First-principles data

With HSE06+D3(BJ), we obtain for LiS₈ (P1̄, triclinic) (at p = 3 GPa) a lowest optical phonon at the zone centre (negative if imaginary) of -92.70 cm⁻¹.
Calculations on SnHfBr₆ (C2/m, monoclinic) with vdW-DF yield a lowest optical phonon at the zone centre (negative if imaginary) of 17.80 cm⁻¹.
With PET-OMat-S (machine-learned potential), we obtain for Ta₂WGeSi₅ (C2, monoclinic) a lowest optical phonon at the zone centre (negative if imaginary) of 116.9 cm⁻¹.
Calculations on PtTlSe (C2/m, monoclinic) with DFT (PBEsol) yield a lowest optical phonon at the zone centre (negative if imaginary) of 50.21 cm⁻¹.
With hybrid DFT (HSE06), we obtain for V₅Zn₂Al (I4/mmm, tetragonal) a lowest optical phonon at the zone centre (negative if imaginary) of 134.8 cm⁻¹.
With rVV10, we obtain for tellurium disulfide (C2, monoclinic) (under +4.5% shear between [001] and [010]) (remark: doubtful: it relaxed to a cell whose proportions differ from the given one's by over 8%) a lowest optical phonon at the zone centre (negative if imaginary) of 131.4 cm⁻¹.
With DFT (PBEsol), we obtain for Pb₃S₂Se (Cmcm, orthorhombic) a lowest optical phonon at the zone centre (negative if imaginary) of 11.15 cm⁻¹.
Calculations on PtCu₃ (R3̄m, rhombohedral) (lattice parameters set to PtNi₃ values) with DFT (PBEsol) yield a lowest optical phonon at the zone centre (negative if imaginary) of 75.24 cm⁻¹.
Calculations on Ir₅Al (P4/mmm, tetragonal) with DFT-LDA yield a lowest optical phonon at the zone centre (negative if imaginary) of 73.36 cm⁻¹.
Calculations on Mg₂Zn₃S₂Se₃ (R3m, rhombohedral) with DFT (r2SCAN) yield a lowest optical phonon at the zone centre (negative if imaginary) of 37.84 cm⁻¹.
Calculations on KBiF₄ (I4₁/amd, tetragonal) with SevenNet-l3i5 (machine-learned potential) yield a lowest optical phonon at the zone centre (negative if imaginary) of -74.09 cm⁻¹.
Calculations on Sr₂SnP₂ (Immm, orthorhombic) with PET-OMAD-S (machine-learned potential) yield a lowest optical phonon at the zone centre (negative if imaginary) of 105.1 cm⁻¹.